compound, symmetry, case, theory, remark, result
BaNiCu2 intermetallic, R3m, -, r2SCAN, -, volume 20.5 Å³ per atom
WSeS, P-6m2, "selenium-on-tungsten antisite (Se_W), site 1d at 1/3 2/3 0.5", HSE06, -, transition level above valence band (+1/0) 0.22 eV; transition level below conduction band (+1/0) 0.95 eV; transition level above valence band (0/-1) 1.08 eV; transition level below conduction band (0/-1) 0.09 eV
Gd2US5 (gadolinium uranium sulfide), Pnma, -, r2SCAN, -, volume 21.9 Å³ per atom
SrAl3Si (strontium aluminum silicide), I4mm, -, r2SCAN, -, elastic constant (C11) 83.4 GPa; elastic constant (C12) 41.5 GPa; elastic constant (C13) 50.1 GPa; elastic constant (C33) 111 GPa; elastic constant (C44) 53.7 GPa; elastic constant (C66) 32.9 GPa
Fe2O(AsF6)4F, Pmc2_1, -, r2SCAN+U+rVV10, -, largest atomic moment 3.66 μB; magnetisation 0.00 T; lead of parallel spins over the best other order -7 meV per magnetic atom
CsHgBiBr3Cl3, P1, -, r2SCAN, -, energy of formation -1.23 eV per atom
monoclinic ZrO2, P2_1/c, magnesium–hafnium defect pair (Mg_Zr–Hf_Zr), HSE06, the host may rearrange around Hf_Zr–Mg_Zr(+1); the host may rearrange around Mg_Zr(+2), binding energy (positive if they attract) (Fermi level at the host's own trapped hole's level) -0.05 eV
Ca2ZnGe3 (calcium zinc germanide), Fddd, (112) face, r2SCAN, -, work function 3.90 eV
ZnSnP14 (zinc tin phosphide), Pnma, hydrogen in an interstitial position (H_i), DD-RSH-CAM, -, transition level above valence band (+1/-1) 1.42 eV; transition level below conduction band (+1/-1) 0.46 eV
Zr2TiS6 (zirconium titanium sulfide), C2/m, -, r2SCAN+rVV10, -, elastic constant (C11) 39.2 GPa; elastic constant (C12) 15.9 GPa; elastic constant (C13) 29.3 GPa; elastic constant (C22) 145 GPa; elastic constant (C23) 22.0 GPa; elastic constant (C33) 104 GPa
V0.5Cr1.5WO6, P4_2/mnm, statistically disordered mixed crystal, r2SCAN+U, -, density 6.76 g/cm³; volume above Vegard's law 0.0 %
CdCrSi4O10, P4/ncc, -, r2SCAN, -, mean electron mass 0.54 electron masses